Calculated properties

formula	space group	method	result
C10H24BrN2NaO5	C2	r2SCAN+rVV10	C 2p electron count per atom (filled states) 2.8; occupied C 2p band center relative to the valence band maximum -5.18 eV; O 2p electron count per atom (filled states) 4.8; occupied O 2p band center relative to the valence band maximum -2.62 eV; N 2p electron count per atom (filled states) 2.4; occupied N 2p band center relative to the valence band maximum -6.03 eV
Sc2CuB6	Pbam	r2SCAN	Sc 3d electron count per atom (filled states) 1.8; Sc 3d-band center vs. E_F (occupied states) -3.13 eV; Cu 3d electron count per atom (filled states) 9.5; Cu 3d-band center vs. E_F (occupied states) -3.94 eV; B 2p electron count per atom (filled states) 2.6; B 2p-band center vs. E_F (occupied states) -4.26 eV
Mo6Fe3RhN2	P21	r2SCAN	Mo 4d electron count per atom (filled states) 5.1; Mo 4d-band center vs. E_F (occupied states) -3.00 eV; Fe 3d electron count per atom (filled states) 6.6; Fe 3d-band center vs. E_F (occupied states) -2.93 eV; Rh 4d electron count per atom (filled states) 8.2; Rh 4d-band center vs. E_F (occupied states) -3.16 eV
Sc3PTe2	C2/c	r2SCAN	Te 5p electron count per atom (filled states) 4.7; Te 5p-band center vs. E_F (occupied states) -4.22 eV
Zr2CoP	P21/m	r2SCAN	Zr 4d electron count per atom (filled states) 3.1; Zr 4d-band center vs. E_F (occupied states) -2.10 eV; Co 3d electron count per atom (filled states) 7.9; Co 3d-band center vs. E_F (occupied states) -1.91 eV; P 3p electron count per atom (filled states) 3.8; P 3p-band center vs. E_F (occupied states) -4.23 eV
La2Ni3Si5	Ibam	r2SCAN	La 5d electron count per atom (filled states) 2.5; La 5d-band center vs. E_F (occupied states) -3.17 eV; La 4f electron count per atom (filled states) 0.2; La 4f-band center vs. E_F (occupied states) -2.16 eV; Ni 3d electron count per atom (filled states) 8.9; Ni 3d-band center vs. E_F (occupied states) -2.43 eV
Cs3Pm2BiS6	C2/m	r2SCAN+rVV10	Cs 5p electron count per atom (filled states) 6.0; occupied Cs 5p band center relative to the valence band maximum -7.96 eV; Pm 5d electron count per atom (filled states) 1.8; Bi 6s electron count per atom (filled states) 2.0; occupied Bi 6s band center relative to the valence band maximum -9.40 eV; Bi 6p electron count per atom (filled states) 2.1
CuAu5Bi	P4/mmm	r2SCAN	Bi 6p electron count per atom (filled states) 3.2; Bi 6p-band center vs. E_F (occupied states) -3.28 eV
AgMgPuCl6	P-31c	r2SCAN+U	Ag 4d electron count per atom (filled states) 9.9; occupied Ag 4d band center relative to the valence band maximum -1.94 eV; Pu 6d electron count per atom (filled states) 1.8; Pu 5f electron count per atom (filled states) 5.2; occupied Pu 5f band center relative to the valence band maximum -0.59 eV; Cl 3p electron count per atom (filled states) 5.5
Ba2CaCuMn2F14	C2/c	r2SCAN+U	Ba 5p electron count per atom (filled states) 6.0; occupied Ba 5p band center relative to the valence band maximum -10.47 eV; Cu 3d electron count per atom (filled states) 9.1; occupied Cu 3d band center relative to the valence band maximum -3.18 eV; Mn 3d electron count per atom (filled states) 4.8; occupied Mn 3d band center relative to the valence band maximum -3.69 eV
Sr2Zn5Ge	Cmcm	r2SCAN	Zn 3d electron count per atom (filled states) 10; Zn 3d-band center vs. E_F (occupied states) -7.35 eV; Ge 4s electron count per atom (filled states) 1.8; Ge 4s-band center vs. E_F (occupied states) -8.12 eV; Ge 4p electron count per atom (filled states) 4.1; Ge 4p-band center vs. E_F (occupied states) -1.83 eV
Cs2RbPtO2	Pnnm	r2SCAN+rVV10	Cs 5p electron count per atom (filled states) 5.9; occupied Cs 5p band center relative to the valence band maximum -9.76 eV; Rb 4p electron count per atom (filled states) 6.0; occupied Rb 4p band center relative to the valence band maximum -12.42 eV; Pt 5d electron count per atom (filled states) 8.6; occupied Pt 5d band center relative to the valence band maximum -2.66 eV
CaHfCu10	Pmmm	r2SCAN	Hf 5d electron count per atom (filled states) 3.1; Hf 5d-band center vs. E_F (occupied states) -2.69 eV; Cu 3d electron count per atom (filled states) 9.8; Cu 3d-band center vs. E_F (occupied states) -3.23 eV
Sc2CoAs	Amm2	r2SCAN	Sc 3d electron count per atom (filled states) 1.9; Sc 3d-band center vs. E_F (occupied states) -1.74 eV; Co 3d electron count per atom (filled states) 7.9; Co 3d-band center vs. E_F (occupied states) -1.70 eV; As 4s electron count per atom (filled states) 1.6; As 4s-band center vs. E_F (occupied states) -11.48 eV
GdAlCO	R-3m	r2SCAN	C 2p electron count per atom (filled states) 3.6; occupied C 2p band center relative to the valence band maximum -2.16 eV; O 2p electron count per atom (filled states) 4.9; occupied O 2p band center relative to the valence band maximum -5.48 eV
Ho2Co12P7	P-6	r2SCAN	Ho 5d electron count per atom (filled states) 2.5; Co 3d electron count per atom (filled states) 7.9; Co 3d-band center vs. E_F (occupied states) -2.26 eV; P 3p electron count per atom (filled states) 3.7; P 3p-band center vs. E_F (occupied states) -5.49 eV
InTeSe3	P21/m	r2SCAN+rVV10	In 5s electron count per atom (filled states) 1.0; In 5s-band center vs. E_F (occupied states) -5.90 eV; In 5p electron count per atom (filled states) 1.6; Te 5s electron count per atom (filled states) 2.0; Te 5s-band center vs. E_F (occupied states) -11.38 eV; Te 5p electron count per atom (filled states) 3.5
Sr2BiO4	Pbam	r2SCAN	Bi 6s electron count per atom (filled states) 1.5; Bi 6s-band center vs. E_F (occupied states) -9.44 eV; Bi 6p electron count per atom (filled states) 1.3; Bi 6p-band center vs. E_F (occupied states) -4.76 eV; O 2p electron count per atom (filled states) 5.1; O 2p-band center vs. E_F (occupied states) -3.02 eV
FeInO	P4/mmm	r2SCAN+rVV10	Fe 3d electron count per atom (filled states) 6.2; Fe 3d-band center vs. E_F (occupied states) -4.05 eV; In 5s electron count per atom (filled states) 1.2; In 5s-band center vs. E_F (occupied states) -5.49 eV; In 5p electron count per atom (filled states) 1.8; In 5p-band center vs. E_F (occupied states) -3.29 eV
La4AsP2Te	P2/m	r2SCAN+rVV10	La 5d electron count per atom (filled states) 2.0; La 4f electron count per atom (filled states) 0.2; La 4f-band center vs. E_F (occupied states) -2.13 eV; As 4s electron count per atom (filled states) 1.5; As 4s-band center vs. E_F (occupied states) -10.19 eV; As 4p electron count per atom (filled states) 3.8
Ta2Ru3Ge2	R3m	r2SCAN	Ge 4p electron count per atom (filled states) 2.9; occupied Ge 4p band center relative to the valence band maximum -4.03 eV
PuSb	P4/mmm	r2SCAN+rVV10	Pu 6d electron count per atom (filled states) 2.3; Pu 5f electron count per atom (filled states) 5.4; Pu 5f-band center vs. E_F (occupied states) -1.06 eV; Sb 5s electron count per atom (filled states) 1.4; Sb 5s-band center vs. E_F (occupied states) -9.22 eV; Sb 5p electron count per atom (filled states) 3.3
Rb2PbCoF6	C2/m	r2SCAN+U	Rb 4p electron count per atom (filled states) 6.0; occupied Rb 4p band center relative to the valence band maximum -9.64 eV; Pb 6s electron count per atom (filled states) 1.9; occupied Pb 6s band center relative to the valence band maximum -5.46 eV; Pb 6p electron count per atom (filled states) 0.7; occupied Pb 6p band center relative to the valence band maximum -4.59 eV
In2SnBi	P4mm	r2SCAN+rVV10	Sn 5p electron count per atom (filled states) 2.2; Sn 5p-band center vs. E_F (occupied states) -3.14 eV; Bi 6s electron count per atom (filled states) 1.9; Bi 6s-band center vs. E_F (occupied states) -10.71 eV; Bi 6p electron count per atom (filled states) 3.0; Bi 6p-band center vs. E_F (occupied states) -2.84 eV